First-principles data

Task: estimate the r2SCAN+rVV10 result for C6H8O2 in #12.
Answer: C–H nearest-neighbor distance 1.08 Å and C–O nearest-neighbor distance 1.41 Å